Simulation summary

With DFT-r2SCAN, we obtain for Sr on N-terminated diamond(110) an interfacial energy per unit area (γ_int) of 4.18 J m-2.
With DFT-r2SCAN, we obtain for a La5Si3/diamond(100) Schottky contact an interfacial energy per unit area (γ_int) of 3.45 J m-2.